{"formula": "Cr₆Lu₃LaO₂₄", "sg": "P-1, no. 2", "xc": "r²SCAN", "net spin moment [μB per atom]": 0.00}
{"formula": "SrAuSe₂O₆", "sg": "C2/c, no. 15", "xc": "r²SCAN", "elastic stiffness constant C44 [GPa]": 25.2, "elastic stiffness constant C55 [GPa]": 16.0, "elastic stiffness constant C66 [GPa]": 8.8, "elastic stiffness constant C15 [GPa]": 0.2, "elastic stiffness constant C25 [GPa]": 8.6, "elastic stiffness constant C35 [GPa]": 7.9}